Au5 Sr1 Y4 in P4/mmm
functional: r²SCAN
energy above hull: 45 meV/atom
cohesive energy: 4.42 eV/atom
states at Fermi level: 0.55 per eV per atom
unenhanced Sommerfeld coefficient: 12.9 mJ/(mol K²)
density: 9.92 g/cm³
formation energy with spin-orbit coupling: -0.911 eV/atom

Sc2RhIrAl4 in Amm2
functional: r²SCAN
energy above hull: 70 meV/atom
cohesive energy: 5.26 eV/atom
states at Fermi level: 0.58 per eV per atom
unenhanced Sommerfeld coefficient: 10.88 mJ/(mol K²)
density: 5.98 g/cm³
formation energy with spin-orbit coupling: -0.881 eV/atom